[r2SCAN] tetragonal Hf2Ni9Sb (hafnium nickel antimonide) (space group No. 123): E_hull = 26 meV atom⁻¹, cohesive energy = 5.11 eV per atom, DOS at EF = 0.33 per eV per atom, γ_band = 9.4 mJ/(mol K²), D_calc = 11.07 g/cc, E_form (SOC) = -0.354 eV per atom
[PBEsol+DMFT] transjordanite (Ni2P): electronic specific heat coefficient = 5.328 mJ/(mol K²)
[PBEsol+DMFT] tetragonal Hf-V-Pt compound Hf2VPt (space group No. 123): electronic specific heat coefficient = 17.528 mJ/(mol K²)
[r2SCAN] YV6Ge6 (space group Immm): E_hull = 7 meV atom⁻¹, cohesive energy = 4.73 eV per atom, DOS at EF = 0.32 per eV per atom, γ_band = 9.9 mJ/(mol K²), D_calc = 6.92 g/cc
[r2SCAN] cubic Zr-Ni-Ga compound Zr3Ni6Ga2 (space group No. 229): E_hull = 25 meV atom⁻¹, cohesive energy = 5.15 eV per atom, DOS at EF = 0.85 per eV per atom, γ_band = 22.1 mJ/(mol K²), D_calc = 8.19 g/cc
[r2SCAN] Ti3ON (space group R3c): E_hull = 51 meV atom⁻¹, cohesive energy = 6.28 eV per atom, DOS at EF = 0.58 per eV per atom, γ_band = 6.85 mJ/(mol K²), D_calc = 5.19 g/cc
[r2SCAN] Pd6GeBi2 (space group Immm): E_hull = 90 meV atom⁻¹, cohesive energy = 3.93 eV per atom, DOS at EF = 0.34 per eV per atom, γ_band = 7.29 mJ/(mol K²), D_calc = 10.84 g/cc, E_form (SOC) = -0.226 eV per atom
[PBEsol+DMFT] WCo2Al (space group P4/mmm): electronic specific heat coefficient = 5.880 mJ/(mol K²)
[PBEsol] cubic La-Ag-Sn compound LaAgSn (space group No. 216): min. optical phonon freq. at Γ (imag. as negative) = 122.7 cm^-1, mean linear expansion coefficient α at 300 K = 12.18 ppm/°C, mode-averaged Grüneisen parameter at T = 300 K = 1.712, isobaric heat capacity Cp at T = 300 K = 74.73 J/(mol K), S_298.15 = 130.26 J/(mol K)
[r2SCAN] tetragonal Gd2Pd2O5 (gadolinium palladium oxide) (space group No. 84): constant-volume heat capacity (Cv, 50 K) = 35.1 J/(mol K), constant-volume heat capacity (Cv, 100 K) = 83.7 J/(mol K), constant-volume heat capacity (Cv, 200 K) = 147.6 J/(mol K), constant-volume heat capacity (Cv, 298 K) = 180.0 J/(mol K), constant-volume heat capacity (Cv, 600 K) = 211.5 J/(mol K), constant-volume heat capacity (Cv, 1000 K) = 219.6 J/(mol K)
[r2SCAN+rVV10] FrAuSiS3 (space group C2/m): constant-volume heat capacity (Cv, 50 K) = 57.6 J/(mol K), constant-volume heat capacity (Cv, 100 K) = 85.8 J/(mol K), constant-volume heat capacity (Cv, 200 K) = 117.0 J/(mol K), constant-volume heat capacity (Cv, 298 K) = 131.4 J/(mol K), constant-volume heat capacity (Cv, 600 K) = 144.6 J/(mol K), constant-volume heat capacity (Cv, 1000 K) = 147.6 J/(mol K)
[PBEsol] trigonal Al4AsP3 (space group No. 156): min. optical phonon freq. at Γ (imag. as negative) = 65.56 cm^-1, mean linear expansion coefficient α at 300 K = 2.798 ppm/°C, linear thermal expansivity normal to the c-axis at 300 K = 2.943 ppm/°C, linear expansion coefficient α∥c at 300 K = 2.508 ppm/°C, mode-averaged Grüneisen parameter at T = 300 K = 0.419, isobaric heat capacity Cp at T = 300 K = 168.56 J/(mol K)